{"compound": "Ga2Sc4O9", "space_group": "P2_1/c", "method": "r2SCAN", "total magnetic moment per formula unit [μ_B]": 0.00}
{"compound": "BaNdCo2O6", "space_group": "P4/mmm", "method": "PBE", "remark": "4f moments left out", "total magnetic moment per formula unit [μ_B]": 3.96}
{"compound": "AuZnSCl", "space_group": "Pmc2_1", "method": "HSEsol", "total magnetic moment per formula unit [μ_B]": 0.00}
{"compound": "silver indium ditelluride", "space_group": "P-4m2", "method": "r2SCAN", "total magnetic moment per formula unit [μ_B]": 0.00}
{"compound": "Zn3Co2MnO6", "space_group": "Pm", "method": "r2SCAN+U", "remark": "the magnetic order is undecided", "total magnetic moment per formula unit [μ_B]": 0.00}
{"compound": "InMnY3S7", "space_group": "P6_3", "method": "r2SCAN", "total magnetic moment per formula unit [μ_B]": 0.00}
{"compound": "Zn2Ti5N3", "space_group": "R-3m", "method": "r2SCAN", "total magnetic moment per formula unit [μ_B]": 0.00}
{"compound": "InAgEr", "space_group": "P-62m", "method": "WC", "remark": "another spin order may be lower", "total magnetic moment per formula unit [μ_B]": 2.52}